Ga3InP4 in Pm, external pressure of 1.5 GPa by PET-OMat-S (machine-learned potential) (remark: without LO-TO splitting) -> highest zone-center phonon frequency 375 cm-1
H6NaRuY in F-43m by evGW0@r2SCAN -> calculated band gap 4.10 eV
Li2CeI8 in C2/m by r2SCAN+rVV10 -> electrons per atom (filled shells, Ce 5d) 2.1, electrons per atom (filled shells, Ce 4f) 1.1, band centre from the valence band top (filled shells, Ce 4f) -0.83 eV, electrons per atom (filled shells, I 5p) 5.2, band centre from the valence band top (filled shells, I 5p) -1.50 eV
cubic perovskite strontium chromite in Pm-3m by r²SCAN -> density 5.63 g/cm³, energy above competing phases 23 meV/atom, cohesive energy 5.44 eV/atom, states at Fermi level 0.45 per eV per atom
Ag2CuHf8Ni in I4/mmm by MS-B86bl -> volume 19.1 Å³/atom
AlMgPdPt in F-43m by r²SCAN -> states at the Fermi level 0.35 per eV per atom
Ba(SCN)2 in C2/c by r²SCAN -> bulk modulus 19 GPa
Sr2ZnTe2F2 in P-4m2, +3.6% biaxial strain in the (100) plane by PBEsol -> calculated smallest direct gap 1.228 eV
In6O12Re in R-3 by Meep, on r2SCAN with the gap of HSE06 -> wire-grid extinction ratio at 193 nm 13.7 dB, wire-grid transmittance at 193 nm 43 %
Lu2O7Ta2 in Fd-3m, p-type carriers by r2SCAN + SOC (remark: The undoped crystal's own electrons and holes change the coefficient by 10 μV/K or more up to 10²⁰ per cm³ at 300 K, up to 10²¹ at 600 K and up to 10²¹ at 900 K, and the second set's often at heavier doping and lower temperature too. Those values hang on the overlap, and on giving electrons and holes the same relaxation time. r2SCAN can close a real gap. HSE06 gives these bands no gap) -> Seebeck coefficient at 900 K (doping 1e+18 per cm³) 15 μV/K, Seebeck coefficient at 900 K (doping 1e+19 per cm³) 15 μV/K, Seebeck coefficient at 900 K (doping 1e+20 per cm³) 18 μV/K, Seebeck coefficient at 900 K (doping 1e+21 per cm³) 37 μV/K
Ca4SeTe3 in R3m by HISS -> mean electron effective mass 0.31 m_e
Mg7Zn5 in C2/m by r²SCAN -> calculated band gap 0.00 eV